Calculated properties

GeVO4 (I41md), (100) surface, ending in O over GeVO2 by r²SCAN+U → specific surface energy 0.89 J m-2
orthorhombic CaGaO(BO3) (Ccc2, #37), (010) facet, top layer O, then Ca by r²SCAN → specific surface energy 0.43 J m-2
iridarsenite (IrAs2), (100) facet, top layer As, then Ir by r²SCAN → specific surface energy 1.22 J m-2
tetragonal Cs3LiMgSe2I2(105) slab (I-4m2, #119) by r²SCAN+rVV10 → specific surface energy 0.36 J m-2
SrLaAgSeS2 (Cmcm), (001) surface, ending in half a plane of SrAgSe over S by r²SCAN+rVV10 → specific surface energy 0.68 J m-2
orthorhombic CeRuB2(101) slab (Pnma, #62), top layer Ru, then 2 Ce by r²SCAN → specific surface energy 1.79 J m-2
triclinic ordered Cs2TeSe1.5S0.5(1-21) slab (P1, #1) by r²SCAN+rVV10 → specific surface energy 0.32 J m-2
triclinic Na7Fe9O18(001) slab (P-1, #2) by r²SCAN+U+rVV10 → specific surface energy 0.76 J m-2
orthorhombic Sc2MnRh3(100) slab (Cmmm, #65), 8.7 Å thick by r²SCAN → specific surface energy 1.93 J m-2
monoclinic Ba4NdIr3O12(100) slab (C2/m, #12) by r²SCAN → specific surface energy 0.91 J m-2
LaSbTe3 (R3m), (01-18) surface by r²SCAN+rVV10 → specific surface energy 0.42 J m-2
cubic perovskite BaNbO3(310) slab by r²SCAN+rVV10 → specific surface energy 1.70 J m-2
rhombohedral Mo6Ni7(10-11) slab (R-3m, #166), 12.1 Å thick by r²SCAN → specific surface energy 2.95 J m-2
AgSb3 (R-3m), (10-14) surface by r²SCAN+rVV10 → specific surface energy 0.52 J m-2
D019 Ti3In (P63/mmc), (10-10) surface by r²SCAN → specific surface energy 1.80 J m-2
rhombohedral Sm2FeIr3(20-25) slab (R-3m, #166) by r²SCAN → specific surface energy 1.85 J m-2
monoclinic Ba2Ta6O15(TeO3)2(20-1) slab (C2/m, #12), top layer a half-occupied layer of O, then 3 O by r²SCAN → specific surface energy 0.86 J m-2
orthorhombic Ni5Si2(010) slab (Cccm, #66), 11.0 Å thick by HSE06 (remark: doubtful: it includes the strain energy of another functional's geometry) → specific surface energy 2.12 J m-2
monoclinic Rb2SnTe4(101) slab (P2_1/m, #11) by r²SCAN+rVV10 → specific surface energy 0.23 J m-2
Ra2PbTiO6 (Fm-3m), (210) surface by r²SCAN (remark: perhaps lowered by a distortion) → specific surface energy 0.91 J m-2
hexagonal Ta2CoAl3(10-10) slab (P6_3/mmc, #194), 4.4 Å thick by r²SCAN (remark: doubtful) → specific surface energy 2.28 J m-2
scheelite CaWO4(112) slab, top layer O, then O by r²SCAN → specific surface energy 0.67 J m-2
hexagonal LaPd5(30-31) slab (P6/mmm, #191) by r²SCAN → specific surface energy 1.45 J m-2
NaVO3 (R-3), (11-23) surface by r²SCAN+rVV10 → specific surface energy 0.59 J m-2